Computed values

Q: What does r²SCAN give for the inner-shell 2p electrons of Mn atoms in MnInO₃ (No. 194) (reference: ferromagnetic MnP, in space group 62)?
A: The initial-state core-level shift is 0.06 eV.